Calculated properties

HISS gives Zr6SnBi2 in No. 189 a unit cell volume (Z = 1) of 209.7 Å³.
r2SCAN meta-GGA gives Pb4CdS5 in I4/m a unit cell volume of 509.5 Å³ and a number of atoms in the cell of 20.